First-principles data

We ran HSE06 on Cs2NaI [R-3m] and found that its V/N is 71 Å³ per atom.
We ran r²SCAN on CsTlBi2S4 [P2/m] and found that its maximum electron or hole effective mass over all directions is 0.65 m0.
When Rb2CO3 [P63/mcm] is calculated with PBE, the net spin moment is 0.0 μ_B/atom.
When Ru4Ir3B3 [P63mc] is calculated with r²SCAN, the mass density is 14.46 g/cm3, the cohesive energy per atom is 6.62 eV atom⁻¹ and the electronic density of states at the Fermi level N(E_F) is 0.76 per eV per atom.